## Ba6InAl in I4/mmm
r²SCAN results
shear modulus: 8.2 GPa
Young's modulus: 20.3 GPa
Poisson ratio: 0.23
density: 3.84 g/cm³
hydrostatic bulk modulus: 12.5 GPa
universal anisotropy index: 0.23

## orthorhombic MgSiN2(100) with an α-BiTaO4(110) overlayer
r2SCAN+rVV10 results
work of separation: 2.32 J/m²
shortest distance across: 1.66 Å
interface dipole: -0.341 eV

## Cs2Ag2BaI6 in C2/m
r2SCAN+rVV10 results
energy above hull: 88 meV/atom
cohesive energy: 2.96 eV/atom
density: 4.39 g/cm³
formation energy with spin-orbit coupling: -1.234 eV/atom

## Pb8Zn(BO3)6 in R-3, T = 300 K
r²SCAN results
lattice thermal conductivity (a): 0.76 W/(m K)
lattice thermal conductivity (b): 0.76 W/(m K)
lattice thermal conductivity (c): 0.63 W/(m K)

## Zn5Se4S in P3m1
r²SCAN results
bulk modulus: 67 GPa

## PtCu2Zn3 in P4/mmm
r²SCAN results
density of states within about 0.2 eV of the Fermi level: 0.265 states/eV per atom

## K6BaCl8 in Fm-3m
r2SCAN+rVV10 results
mean electron mass: 0.46 electron masses

## Cu3Al2 in R-3m
r²SCAN results
absorption of a small sphere in water (400 to 700 nm): 11 μm²/μm³
absorption of a small sphere in water (700 to 1350 nm): 6.1 μm²/μm³

## orthorhombic YAlO3(001) with a tetragonal FePd(100) overlayer
r2SCAN+rVV10 results
remark: this method failed a lab check: work of separation
work of separation: 1.68 J/m²

## C18H20CuN2O4 in P-1
r2SCAN+rVV10 results
electrons per atom (filled shells, N 2p): 3.3
band centre from the valence band top (filled shells, N 2p): -6.05 eV
electrons per atom (filled shells, H 1s): 0.6
band centre from the valence band top (filled shells, H 1s): -5.85 eV
electrons per atom (filled shells, Cu 3d): 9.3
band centre from the valence band top (filled shells, Cu 3d): -2.81 eV

## CaPdIn in Pnma
r²SCAN results
resistivity rise at 300 K: 0.35 % per K
resistivity at 77 K: 3.7 μΩ cm
resistivity of 8nm wire along best of three axes at 300 K: 22 μΩ cm
current weighted mean free path at 300 K: 9.8 nm
Drude lifetime at 300 K: 14 fs
electronic thermal conductivity by Wiedemann Franz at 300 K: 40 W/(m K)

## Nb17V6Tc8O16 in P4mm
Meep, on r2SCAN results
wire-grid extinction ratio at 365 nm: 34.8 dB
wire-grid transmittance at 365 nm: 66 %

## SrNiSn2 in Cmcm
r²SCAN results
energy of formation: -0.5 eV per atom

## Ir2NiGa in P4/mmm
GGA-PBEsol results
density of states within about 0.2 eV of the Fermi level: 0.761 states/eV per atom
mean Fermi velocity: 3.400 10⁵ m/s
shear modulus (Hill average): 92.29 GPa
Young's modulus (Hill average): 249.2 GPa
elastic constant C11: 469.0 GPa
elastic constant C12: 114.0 GPa

## Ag3Cu4 in R3, Li_Cu (site 1 of 2), 25% Li-doped
GGA-PBEsol results
density of states within about 0.4 eV of the Fermi level: 0.277 states/eV per atom

## Pt2MnAl in I4/mmm
r²SCAN results
energy of formation: -0.9 eV per atom

## HfTiSbAs in P63mc
r²SCAN results
permittivity at 633 nm (ε1): 4.8
permittivity at 633 nm (ε2): 17

## CrFeP in Pnma
r²SCAN results
mean linear thermal expansion (1000 K): 10.5 ppm/K
mean linear thermal expansion (1300 K): 10.6 ppm/K

## ferroelectric orthorhombic HfO2(100) with a rhombohedral Bi2Se3(0001) overlayer
r2SCAN+rVV10 results
work of separation: 0.36 J/m²
shortest distance across: 3.02 Å
interface dipole: -0.62 eV

## Ca8AuGa2 in C2/m
r²SCAN results
calculated band gap with spin-orbit coupling: 0.00 eV

## LaScIrO6 in P-31c
r2SCAN + SOC results
magnetic anisotropy constant: 2.30 MJ/m³
magnetic anisotropy energy: 1.8 meV per magnetic atom

## AlSi3PSe6 in R3m
r2SCAN+rVV10 results
calculated band gap: 0.9 eV

## MoRh3/4H-SiC(0001) Schottky junction
r2SCAN with HSE06 band edges results
remark: this method failed its lab check
electron barrier: 1.98 eV
hole barrier: 1.16 eV

## Ag3BiCd2O6 in C2/m
HSE06 + SOC results
undoped Seebeck coefficient (600 K): -354 μV/K
undoped Seebeck coefficient (900 K): -230 μV/K